Computed values

1. monoclinic CrF9Mn2Tl3 [C2/m]: r²SCAN+U net spin moment 0.00 Bohr magnetons per atom
2. orthorhombic FeSiTa [Pnma]: r²SCAN net spin moment 0.00 Bohr magnetons per atom
3. cubic Cr4NiS8Zn [F-43m]: r²SCAN net spin moment 0.71 Bohr magnetons per atom
4. Mg4Ag3AuSb4 [I-4c2]: r²SCAN net spin moment 0.00 Bohr magnetons per atom
5. orthorhombic KLiPaS3 [Cmcm]: r²SCAN net spin moment 0.00 Bohr magnetons per atom
6. monoclinic F6PbTc [C2/m]: r²SCAN net spin moment 0.00 Bohr magnetons per atom
7. monoclinic Ag5O6Te [C2/m]: r²SCAN net spin moment 0.00 Bohr magnetons per atom
8. beta-CdH2O2: r²SCAN+D4 net spin moment 0.00 Bohr magnetons per atom
9. Ge3O12Sr3Y2 garnet: r²SCAN net spin moment 0.00 Bohr magnetons per atom
10. tetragonal Ga4Mn2Sc [I4/mmm]: HISS net spin moment 1.10 Bohr magnetons per atom
11. orthorhombic BiCa2O6V [Cmc21]: r²SCAN net spin moment 0.00 Bohr magnetons per atom
12. cubic Co8N (111) surface [Fm-3m], 4.1 Å thick: PBEsol net spin moment 1.31 Bohr magnetons per atom
13. monoclinic La2O4 [C2/m]: HSE06 net spin moment 0.00 Bohr magnetons per atom
14. orthorhombic IrOsTa [Cmcm]: r²SCAN net spin moment 0.00 Bohr magnetons per atom
15. Rh2AgZn3 [P4/mmm]: r²SCAN net spin moment 0.00 Bohr magnetons per atom
16. rhombohedral Te4Y3 [R-3m]: r²SCAN+rVV10 net spin moment 0.00 Bohr magnetons per atom
17. tetragonal Mg11Ni4O16Yb [I4/mmm]: r²SCAN net spin moment 0.00 Bohr magnetons per atom
18. monoclinic CoIr2 [C2/m]: r²SCAN net spin moment 0.82 Bohr magnetons per atom
19. tetragonal FeRbSe2 [I-4m2]: HISS (remark: not the ground state; doubtful: the cell isn't fully relaxed) net spin moment 1.25 Bohr magnetons per atom
20. rhombohedral FrSe2Yb [R-3m]: r²SCAN+rVV10 net spin moment 0.00 Bohr magnetons per atom
21. hexagonal Sn2V [P6422]: vdW-DF2 net spin moment 0.12 Bohr magnetons per atom
22. rhombohedral CdCl6Na2Ni [R3]: r²SCAN+U net spin moment 0.00 Bohr magnetons per atom
23. L12 CrPd3: PBEsol+SOC net spin moment 0.00 Bohr magnetons per atom
24. rhombohedral Ba3Bi7K4O21 [R3]: r²SCAN+rVV10 net spin moment 0.00 Bohr magnetons per atom